Simulation summary

r2SCAN+rVV10 predicts that the cesium lutetium fluoride CsLuF4 [P-3m1] has a total magnetic moment per formula unit of 0.00 μB.
r2SCAN predicts that Ge3P2 [C2/m] has a net moment of 0.00 μB per formula unit.
r2SCAN predicts that the yttrium sulfide Y2S3 [Fddd] has a total spin moment of 0.00 μB per formula unit.
PBEsol+SOC predicts that Au2AlFeO4 [R-3m] (remark: another spin order may be lower) has a net magnetic moment per formula unit of 3.27 μB.
r2SCAN predicts that Ga2Cs2GeAs4 [Ima2] has a magnetic moment of 0.00 μB/formula unit.
r2SCAN gives NiAs-type MgSe [P63/mmc] a net magnetic moment of 0.00 μB/formula unit.
r2SCAN+rVV10 gives LaNa2Sb4O12Br [R-3] a net moment per formula unit of 0.00 μB.
r2SCAN predicts that the scandium zirconium nitride Sc2ZrN3 [P63/mmc] has a net moment of 0.00 μB/formula unit.
r2SCAN predicts that the cobalt aluminum silicide Co2AlSi2 [P-3m1] has a magnetic moment of 0.00 μB/formula unit.
PBEsol predicts that 211 MAX phase AlCr2C has a net moment of 0.00 μB per formula unit.
r2SCAN+rVV10 gives the scandium thallium boride Sc3TlB [Pm-3m] a net magnetic moment per formula unit of 0.00 μB.
r2SCAN gives Zr2Mn2AgLiS8 [Imm2] (remark: not the ground state) a total magnetic moment per formula unit of 8.00 μB.